- YSn3 (Fm-3m): r²SCAN cell volume V 440.5 Å³, number of atoms in the cell 16
- GaAl3As2BiSb (Cm): vdW-DF2 volume of the unit cell 471.4 Å³, number of atoms in the cell 16
- hcp copper (No. 194): EAM (force field) conventional cell volume 23.56 Å³, number of atoms in the cell 2, volume per atom 11.78 Å³
- Ba2Ca2P2O (No. 139): r²SCAN+rVV10 unit cell volume 356.0 Å³, number of formula units Z 2
- Ba2Zr6BCl17 (No. 87): r²SCAN+rVV10 cell volume 1286 Å³, number of atoms in the cell 52, volume per atom 24.74 Å³
- NaPb2BiSe4 (No. 12): r²SCAN+rVV10 volume of the conventional unit cell 444.3 Å³, number of atoms in the cell 16
- Ga4HfGeSi2O14 (No. 8): MACE-MPA-0 (machine-learned potential) cell volume V 519.6 Å³, number of formula units Z 2
- ScZrAg4Ga2 (No. 187): r²SCAN+SOC unit cell volume 149.9 Å³, number of formula units Z 1, volume per atom 18.74 Å³
- HfZrO4 (Cmmm): MACE-MPA-0 (machine-learned potential) unit cell volume (12 atoms) 156.5 Å³
- Sr2CaSnO (No. 123): MACE-MPA-0 (machine-learned potential) cell volume (Z = 1) 129.7 Å³, volume per atom 25.94 Å³
- Pd2PtCuHg2 (No. 99): r²SCAN unit-cell volume (Z = 1) 96.42 Å³
- Ba4SnH10 (No. 87): r²SCAN unit cell volume 580.7 Å³, number of atoms in the cell 30, volume per atom 19.36 Å³
- YIr2P (I41/amd): r²SCAN volume of the unit cell (Z = 8) 552.0 Å³, volume per atom 17.25 Å³
- Hg4SeTe3 (No. 25): GGA-PBEsol unit cell volume 265.2 Å³, number of atoms in the cell 8
- Hf3Nb3Sn2 (No. 155): r²SCAN volume of the conventional unit cell (hexagonal axes, 24 atoms) 481.9 Å³, volume per atom 20.08 Å³
- SnB2TiS6 (No. 148): HSEsol conventional cell volume (hexagonal axes) 587.8 Å³, number of atoms in the cell 30, volume per atom 19.59 Å³
- TaNbN2 (P3m1): GGA-PBE unit cell volume 52.75 Å³, number of formula units Z 1
- delta-lithium aluminum oxide: PET-OMat-S (machine-learned potential) conventional cell volume 128.4 Å³, number of formula units Z 4
- KNaSe (Pnma): r²SCAN unit cell volume 335.4 Å³, number of atoms in the cell 12
- HgCdSi2As4 (I-4): HSE unit cell volume 383.7 Å³, number of formula units Z 2
- δ-niobium mononitride: GGA-PBEsol unit cell volume 84.05 Å³, number of atoms in the cell 8
- Fe2Ni7 (No. 189): PET-OMat-S (machine-learned potential) cell volume V 99.66 Å³, number of atoms in the cell 9
- NaCdSb (No. 129): GGA-PBEsol unit cell volume (Z = 2) 161.0 Å³, volume per atom 26.83 Å³
- RbCs2As (Fm-3m): revPBE0 unit-cell volume (16 atoms) 721.1 Å³